gamma-H4NI was studied in r2SCAN+D3(BJ), where its theoretical VBM–CBM gap equals 4.28 eV. Within r2SCAN+rVV10, LiIrCl6 (C2) is found to have a theoretical band-gap energy (incl. SOC) of 0.00 eV. Within r2SCAN shifted to the HSE06 gap, Ti2Ac3LiO9 (P-3m1) is found to have a photon energy at which the direct absorption coefficient reaches 1 μm⁻¹ of 4.64 eV, a theoretical blueshift of the absorption onset from the bandgap of 0.10 eV, a photon energy at which the direct absorption coefficient reaches 10 μm⁻¹ of 4.91 eV, a 589 nm absorption coefficient due to k-conserving transitions of 0.00 per μm and a theoretical maximum power conversion efficiency of a 0.5 μm thick solar cell from direct absorption of 0.0 %. OsScSrO6 (P312) was studied in HSE06 hybrid DFT, where its magnitude of the largest Os magnetic moment within atomic spheres equals 0.43 μ_B.